Formula  Symmetry  System  Theory  Remark  Result
RhPt2Sn  P4/mmm  +2.4% uniaxial strain along [110]  PET-OMat-S (machine-learned potential)  without LO-TO splitting  highest zone-center phonon frequency 182 cm⁻¹
WGeAs  C2/m  -  r²SCAN  -  elastic constant (C46) 14.7 GPa
lithium ruthenate  P21/m  double counting: following, bands: r2scan, kelvin: 600  r²SCAN+DMFT at 600 K  -  magnetic ions' share of the states at the poorer edge of the gap by DMFT, taken as 0 if there is no gap or a wide band sets it 0.00 %
I4/mmm Bi2O2Se(103)/R-3m Sb2Te3(0001) interface  -  -  r²SCAN+rVV10  -  work of separation 0.377 J/m²; shortest distance across 3.20 Å; interface dipole 0.158 eV
SrCaZnP2  Cmc21  -  PET-OMat-S+D3(BJ) (machine-learned potential)  -  shear modulus (Hill average) 35.96 GPa; Young's modulus (Hill average) 88.27 GPa; Poisson's ratio (Hill average) 0.227; longitudinal speed of sound in a polycrystal 5.204 km/s; transverse speed of sound in a polycrystal 3.091 km/s; elastic Debye temperature 360.9 K
HfNb5Mo4  P4/mmm  -  r²SCAN  -  width of hyperbolic range 0.00 eV; mean interband ε2 from 800 to 2500 nm 54
Na2LiScCl6  R3  Sr atom occupying a Na lattice site (SrNa) (site 2 of 2), 1 in 6  GGA-PBEsol  -  net spin moment of the cell 1 μB; largest spin moment on one atom 0.317 μB
Hf3TiCN3  Pm-3m  -  HSE  -  lowest optical phonon at the zone centre (negative if imaginary) 153.8 cm⁻¹
Mg2Si2AsP3  C2  Nb on Si's site, in the growth that favours it most  r²SCAN with HSE06 band edges  -  formation energy with Fermi level in mid gap 2.47 eV
Al2SnSe  I-42d  -  GGA-PBEsol  -  bulk modulus 51 GPa
AuAgSb  F-43m  neutral Sb-on-Au antisite defect (SbAu), 24-atom cell  mBEEF  -  density of states within about 0.4 eV of the Fermi level 0.342 states/eV per atom
Sr2Ag5Zn4  Fmmm  -  r²SCAN  -  mean Bader basin volume (Sr) 20.4 Å³; mean Bader basin volume (Ag) 23.8 Å³; mean Bader basin volume (Zn) 18.7 Å³
Fe2PtPd  P4/mmm  +2.4% biaxial strain in the (001) plane  EAM (force field)  -  lowest optical phonon at the zone centre (negative if imaginary) 117.4 cm⁻¹
TiRhPtIn  I-4m2  -  GGA-PBEsol  -  lowest optical phonon at the zone centre (negative if imaginary) 119.2 cm⁻¹; resistivity from phonons at 300 K (in the basal plane) 57.28 μΩ cm; resistivity from phonons at 300 K (along c) 14.49 μΩ cm; electron-phonon coupling constant λ 0.175; electrons' mean free path at 300 K 14.37 nm
HfZr2Ni2Pd2As4  Pm  -  r²SCAN  -  electrons per atom (filled shells, Hf 5d) 3.0; band centre from the Fermi level (filled shells, Hf 5d) -3.31 eV; electrons per atom (filled shells, Zr 4d) 3.1; band centre from the Fermi level (filled shells, Zr 4d) -3.04 eV; electrons per atom (filled shells, Ni 3d) 8.9; band centre from the Fermi level (filled shells, Ni 3d) -2.37 eV
Cu2CdSnTe3S  Cm  In atom occupying a Cd lattice site (InCd), in the growth that favours it most  r²SCAN+rVV10 with HSE06 band edges  -  formation energy with Fermi level in mid gap 0.35 eV